crystal & space group & functional & result \\
\hline
NaFe3O2N2 & P21 & r2SCAN & density 4.35 g/cm3; E_hull (compound itself excluded from the hull) 102 meV per atom; cohesive energy of the solid 4.66 eV/atom \\
P2NBrCl6 & C2/c & r2SCAN+D4 & density 2.16 g/cm3; E_hull (compound itself excluded from the hull) 13 meV per atom \\